Compound; Symmetry; System; Functional; Lattice thermal conductivity in its best direction at 300 K by the Boltzmann equation in r2SCAN [W/(m K)]; Mean lattice thermal conductivity with one isotope of each element at 300 K by the Boltzmann equation in r2SCAN [W/(m K)]; Share of the heat-carrying phonons' scattering that is by four-phonon collisions at 300 K by the Boltzmann equation in r2SCAN [%]; Free path beyond which half of the heat is carried at 300 K by the Boltzmann equation in r2SCAN [nm]; Lattice thermal conductivity along a at 300 K by the Boltzmann equation in r2SCAN [W/(m K)]; Lattice thermal conductivity along b at 300 K by the Boltzmann equation in r2SCAN [W/(m K)]
trigonal AlWSiON3; P3m1; temperature: 300; r2SCAN+rVV10; 228.85; 164.42; 1.3; 177.3; 228.85; 228.85